Calculated properties

Al2 As1 Ga1 P2 (Imm2, No. 44) by PET-OMAD-S (machine-learned potential) → conventional cell volume (12 atoms) 253.8 Å³
C12H36Br8N6O2Pd3 (P-1, No. 2) by r²SCAN+rVV10 → conventional cell volume (Z = 1) 718.2 Å³
La2Pd4SnSi3 (P-4m2) by r2SCAN meta-GGA → conventional cell volume 194.2 Å³, number of formula units Z 1
Ca1 Fe5 O7 (Cmcm, No. 63) by r²SCAN+U → conventional cell volume (52 atoms) 558.5 Å³, volume per atom 10.74 Å³
Ag1 Cu4 Sn1 (F-43m, No. 216) by DFT-LDA → conventional cell volume 326.2 Å³, number of atoms in the cell 24
L12 Ti3Al (Pm-3m, No. 221) by r2SCAN meta-GGA → conventional cell volume (Z = 1) 66.36 Å³
Ge39 Se32 Tc1 Te8 (P1, No. 1) by r2SCAN meta-GGA → conventional cell volume (80 atoms) 2009 Å³
CsI (Fm-3m) by DFT-LDA → conventional cell volume 416.9 Å³, number of atoms in the cell 8